Simulation summary

DFT-r2SCAN predicts that Cu$_3$Si in Pmmn has an electron–phonon mass-enhancement parameter λ of 0.26, a percentage of the electron-phonon coupling constant λ from the three lowest branches of 23 %, a critical temperature for superconductivity of 0.00 K, a superconducting Tc from anisotropic theory of 0.00 K, an electronic specific heat coefficient γ including electron-phonon enhancement of 3.0 mJ/(K² mol of formula units) and a Fermi-level density of states g(E$_F$) summed over spin of 0.25 per eV per atom.
DFT-PBEsol gives CoPt8 in I4/mmm an electron-phonon coupling strength in the minority spin channel of 0.49 and an electron–phonon transport coupling constant λ$_{tr}$ for minority-spin carriers of 0.54.
DFT-r2SCAN gives Pt$_5$InSi in P4/mmm an electron–phonon mass-enhancement parameter λ of 0.30, a percentage of the electron-phonon coupling constant λ from the three lowest branches of 33 %, a critical temperature for superconductivity of 0.00 K, a superconducting Tc from anisotropic theory of 0.00 K, an electronic specific heat coefficient γ including electron-phonon enhancement of 9.5 mJ/(K² mol of formula units) and a Fermi-level density of states g(E$_F$) summed over spin of 0.44 per eV per atom.
DFT-r2SCAN predicts that La2Ir2Cu in Immm has an electron–phonon mass-enhancement parameter λ of 0.65, a percentage of the electron-phonon coupling constant λ from the three lowest branches of 52 %, a critical temperature for superconductivity of 1.6 K, a superconducting Tc from anisotropic theory of 1.8 K, a Tc (McMillan) of 1.8 K and a critical temperature T$_c$ estimated with the Allen–Dynes equation of 1.9 K.
DFT-r2SCAN predicts that L10 TiGa in P4/mmm has an electron–phonon mass-enhancement parameter λ of 0.34, a percentage of the electron-phonon coupling constant λ from the three lowest branches of 51 %, a critical temperature for superconductivity of 0.00 K, a superconducting Tc from anisotropic theory of 0.42 K, an electronic specific heat coefficient γ including electron-phonon enhancement of 3.8 mJ/(K² mol of formula units) and a Fermi-level density of states g(E$_F$) summed over spin of 0.61 per eV per atom.
DFT-r2SCAN predicts that Cu$_7$Ge in Fm$\bar{3}$m has an electron–phonon mass-enhancement parameter λ of 0.21, a percentage of the electron-phonon coupling constant λ from the three lowest branches of 25 %, a critical temperature for superconductivity of 0.00 K, a superconducting Tc from anisotropic theory of 0.00 K, an electronic specific heat coefficient γ including electron-phonon enhancement of 5.2 mJ/(K² mol of formula units) and a Fermi-level density of states g(E$_F$) summed over spin of 0.23 per eV per atom.
PBEsol + spin-orbit coupling gives YAu$_2$ in I4/mmm an electron–phonon mass-enhancement parameter λ of 0.22, a percentage of the electron-phonon coupling constant λ from the three lowest branches of 47 %, a critical temperature for superconductivity of 0.00 K, a superconducting Tc from anisotropic theory of 0.00 K, an electronic specific heat coefficient γ including electron-phonon enhancement of 3.1 mJ/(K² mol of formula units) and a Fermi-level density of states g(E$_F$) summed over spin of 0.36 per eV per atom.
PBEsol + spin-orbit coupling gives Sc$_3$IrZn$_3$Ge$_2$ in P$\bar{6}$2m an electron–phonon mass-enhancement parameter λ of 0.40, a percentage of the electron-phonon coupling constant λ from the three lowest branches of 35 %, a critical temperature for superconductivity of 0.24 K, a superconducting Tc from anisotropic theory of 0.32 K, a Tc (McMillan) of 0.29 K and a critical temperature T$_c$ estimated with the Allen–Dynes equation of 0.29 K.
DFT-r2SCAN predicts that Y$_8$C$_3$O in R$\bar{3}$m has an electron–phonon mass-enhancement parameter λ of 0.28, a percentage of the electron-phonon coupling constant λ from the three lowest branches of 11 %, a critical temperature for superconductivity of 0.00 K, a superconducting Tc from anisotropic theory of 0.00 K, an electronic specific heat coefficient γ including electron-phonon enhancement of 19 mJ/(K² mol of formula units) and a Fermi-level density of states g(E$_F$) summed over spin of 0.51 per eV per atom.
DFT-r2SCAN gives Sc$_3$AlO in Cmcm an electron–phonon mass-enhancement parameter λ of 0.32, a percentage of the electron-phonon coupling constant λ from the three lowest branches of 23 %, a critical temperature for superconductivity of 0.00 K, a superconducting Tc from anisotropic theory of 0.00 K, an electronic specific heat coefficient γ including electron-phonon enhancement of 9.9 mJ/(K² mol of formula units) and a Fermi-level density of states g(E$_F$) summed over spin of 0.64 per eV per atom.
DFT-r2SCAN gives TmCuAs$_2$ in P4/nmm an electron–phonon mass-enhancement parameter λ of 0.45, a percentage of the electron-phonon coupling constant λ from the three lowest branches of 22 %, a T$_c$ (superconducting, no 4f moments) of 0.48 K, a superconducting transition temperature from an anisotropic calculation without 4f moments of 4.7 K, a critical temperature T$_c$ from McMillan's formula with 4f magnetism ignored of 0.55 K and an Allen–Dynes T$_c$ neglecting 4f magnetic moments of 0.56 K.
PBEsol + spin-orbit coupling predicts that La2Au6Si3 in P-62m has an electron–phonon mass-enhancement parameter λ of 0.50, a percentage of the electron-phonon coupling constant λ from the three lowest branches of 29 %, a critical temperature for superconductivity of 0.62 K, a superconducting Tc from anisotropic theory of 0.61 K, a Tc (McMillan) of 0.80 K and a critical temperature T$_c$ estimated with the Allen–Dynes equation of 0.81 K.